Computed values

When orthorhombic ScSi [Pnma] is calculated with DFT-r2SCAN, the interband ε2 (3 eV) is 15 and the interband ε2 (5 eV) is 10.
When Sr8RuIr3 [Pm-3m] (+2% uniaxial strain along [111], other dimensions held) is calculated with DFT-HSE06, the density of states within about 0.4 eV of the Fermi level is 0.607 states/eV per atom, the energy relative to the unstrained cell is 1.643 meV/atom and the uniaxial stress, positive in tension is 0.842 GPa.
When tetragonal KAlTe2 [I4/mcm] is calculated with DFT-r2SCAN, the volume is 33 Å³/atom.
We ran r²SCAN+U on trigonal BaCrV2O8 [P-3m1] and found that its distance to the next valence band of its spin is 0.13 eV.